[Boltzmann equation in the hybrid HSE06] monoclinic RbCuZrTe3 (P2_1/m): relative weight of the Wigner coherence term in κ_lat at 300 K (BTE with the HSE06 hybrid functional) = 16.47 %, lattice thermal conductivity anisotropy ratio κ_max/κ_min at 300 K (BTE, HSE06) = 4.12, lattice contribution to the thermal conductivity at 300 K, minimized over direction (Boltzmann equation, HSE06 hybrid functional) = 0.34 W/m-K, phonon ⟨Γ/ω⟩ at 300 K (HSE06, BTE) = 3.93 %, average lattice thermal conductivity at 300 K (HSE06) = 0.80 W/m-K
[HSE06] cubic GaCr2Se4 (Fd-3m): theoretical band gap Eg = 0.0 eV
[a dielectric-dependent hybrid + SOC] NaTaO3/KTaO3 on CaSnO3(001): Ev(NaTaO3) - Ev(KTaO3) = 0.027 eV, theoretical energy gap of NaTaO3 = 4.192 eV, theoretical energy gap of KTaO3 = 3.811 eV
[r2SCAN] SnGe3O8 (Immm), (010) surface, ending in 2 O over SnGe3O4, from the bulk band edges: surface ionization energy = 8.3 eV
[r2SCAN] tetragonal Nb5MnRu10B4 (P4/m): Mn-site Vzz = -0.63 ×10²¹ V/m², ηQ(Mn) = 0.00, magnitude of e²qQ/h at the Mn site = 5.06 MHz, highest Mn NQR frequency = 1.52 MHz, B-site Vzz = 0.19 ×10²¹ V/m², ηQ(B) = 0.77
[r2SCAN+rVV10] monoclinic K3GdI6 (C2): ΔEf = -1.6 eV/atom
[r2SCAN] Ti2VC3 (Immm): C44 = 201 GPa, C55 = 224 GPa, C66 = 201 GPa
[r2SCAN+U+rVV10] monoclinic RbCoPuCl6 (C2): hull distance = 67 meV atom⁻¹, ρ_calc = 3.60 g/cc, formation energy per atom including spin-orbit coupling = -1.880 eV/atom
[HSE06] monoclinic barium antimonate (BaSb2O6) (C2/m): ΔEf = -1.8 eV/atom
[r2SCAN shifted to the HSE06 gap] ZnAl2(SeO3)4 (Pc): static refractive index n(0) = 1.83, ε_inf = 3.35, refractive index at a wavelength of 589 nm = 1.86, Δn (long-wavelength limit) = 0.041, birefringence Δn at 589 nm = 0.044, reciprocal dispersive power = 41
[r2SCAN+rVV10] orthorhombic Sr2CaAs2 (Ibam): square root of the a-axis mean-square displacement of Sr at 298 K = 0.116 Å, root mean square displacement (RMSD) of Sr along the crystallographic b axis at 298 K = 0.106 Å, rms displacement of Sr along c at 298 K = 0.145 Å, square root of the a-axis mean-square displacement of Ca at 298 K = 0.103 Å, root mean square displacement (RMSD) of Ca along the crystallographic b axis at 298 K = 0.142 Å, rms displacement of Ca along c at 298 K = 0.095 Å
[r2SCAN] Pt2AgAu (R-3m): ΔEf = 0.0 eV/atom
[r2SCAN] EuSbO2Br (Cmcm): magnetic moment at the Eu site = 6.76 μB
[MACE-MPA-0 (machine-learned potential)] Cd5Hg3Se6Te2 (R3m), +0.75% uniaxial strain along [1-100]: volume per atom = 32 Å³ per atom
[r2SCANh] KCu3S2 (C2/m): magnetic moment per atom = 0.0 μB per atom
[r2SCAN] monoclinic Ba2Pd4SbS7 (Cm), short dopant–dopant distance: theoretical highest occupied to lowest unoccupied eigenvalue gap = 0.196 eV
[r2SCAN+U+rVV10] monoclinic Tl2MoBr4Cl2 (C2/m): shortest Mo–Cl distance = 2.37 Å, shortest Mo–Br distance = 2.53 Å, shortest Tl–Cl distance = 3.31 Å
[PET-OMAD-S (machine-learned potential)] monoclinic Mg2ZnCdSSe3 (Cm), 1/1 SL: bulk modulus B = 52 GPa
[r2SCAN+U] triclinic Ca2CuPo4O10Cl2 (P-1): hull distance = 0.0 meV atom⁻¹, ρ_calc = 6.07 g/cc, formation energy per atom including spin-orbit coupling = -1.528 eV/atom
[r2SCAN] Sc2ZrPd4Si4 (Immm): C11 = 239 GPa, C12 = 105 GPa, C13 = 108 GPa, C22 = 279 GPa, C23 = 93.2 GPa, C33 = 273 GPa
[AMSET without the carriers' screening of phonons (r2SCAN's bands fitted to HSE06's, with spin-orbit coupling)] tetragonal NaMgAs (P4/nmm), temperature: 900, bands: hse06, carriers: holes, doping: 19: μp at 900 K from AMSET = 3 cm2/V·s, hole drift mobility along the second-best axis at T = 900 K from AMSET = 4 cm2/V·s, fraction of hole scattering due to polar phonons in the pure crystal at 900 K = 95 %, polar optical phonon scattering rate of holes in the pure crystal at 900 K = 561.3 per ps, AMSET carrier mobility at a p-type doping level of 10¹⁹ cm⁻³ and T = 900 K = 3 cm2/V·s, AMSET-predicted p-type electrical conductivity at a carrier density of 10¹⁹ cm⁻³ and T = 900 K = 5 S/cm
[r2SCAN] rhombohedral Ta8Sn (R-3): ΔEf = 0.0 eV/atom
[r2SCAN+rVV10] trigonal CaMg2Sb2(0001) with a cubic CdTe(111)B overlayer: work of separation = 0.934 J/m², minimum interfacial distance = 2.78 Å, dipole potential step across the interface = 0.684 eV
[r2SCAN] monoclinic Ni5Pt6Al (C2/m): Al-site Vzz = -0.82 ×10²¹ V/m², ηQ(Al) = 0.01, magnitude of e²qQ/h at the Al site = 2.90 MHz, highest Al NQR frequency = 0.870 MHz
[r2SCAN+U+rVV10] monoclinic NiFe2Cl6 (C2/c): maximum magnetic moment on an individual atom = 3.60 μB, saturation magnetization = 0.00 T, magnetic energy difference ΔE = E_other − EFM (lowest-energy other order) = -1 meV per magnetic atom
[HSE06] trigonal ditantalum silicide (Ta2Si) (P-3m1), under biaxial strain of -1% in the (10-10) plane: lowest zone-center optical phonon frequency (negative if imaginary) = 117.8 1/cm
[r2SCAN] triclinic Al4SnO8 (P-1): bulk modulus B = 160 GPa
[r2SCAN] monoclinic ZnSc6Se3S2 (C2/m): ε2^inter(3 eV) = 5.6, ε2^inter(5 eV) = 7.7
[HSE06 + SOC] Ca2Pt3O8 (R-3m), holes: max. power factor/τ (T = 300 K) = 6.1 ×10¹⁰ W/(m K² s), max. power factor/τ (T = 600 K) = 10 ×10¹⁰ W/(m K² s), max. power factor/τ (T = 900 K) = 11 ×10¹⁰ W/(m K² s)
[r2SCAN with HSE06 band edges] triclinic ZnGa3ON3 (P1), lithium incorporated on the zinc sublattice, 1a site at x = 0.16, y = 0.82, z = 0.25, in equilibrium with the competing phases the host would decompose into (remark: further charges may be stable): formation energy (charge 0, Fermi level at VBM) = 2.37 eV, formation energy (charge -1, Fermi level at VBM) = 3.12 eV
[r2SCAN] L12 FePt3 (Pm-3m), (100) surface, ending in 2 Pt over FePt: WF = 5.3 eV
[SCAN] tetragonal titanium beryllide (TiBe12) (I4/mmm): volume per atom = 9 Å³ per atom